Crystal  Space group  Method  p-type pinning level above the G0W0 valence band edge [eV]  E_CBM(G0W0) − EF at the n-type doping limit [eV]
AgAu2Al3O6  C2/m  r²SCAN for the defects, against the other code's G0W0 band edges  -2.00  1.03
CsNaTiO3  Cmcm  r²SCAN for the defects, against the other code's G0W0 band edges  1.41  0.55